First-principles data

compound & symmetry & functional & result \\
\hline
LaNiZnGa2 & Imm2 & DFT (r2SCAN) & elastic constant (C44) 50.6 GPa; elastic constant (C55) 47.7 GPa; elastic constant (C66) 30.6 GPa \\
triclinic C$_{28}$H$_{22}$Ag$_{2}$Cl$_{2}$O$_{8}$ & P$\bar{1}$ & r²SCAN+rVV10 & elastic constant (C24) -0.3 GPa; elastic constant (C25) -2.6 GPa; elastic constant (C26) -0.9 GPa; elastic constant (C34) -0.2 GPa; elastic constant (C35) 2.7 GPa; elastic constant (C36) -0.8 GPa \\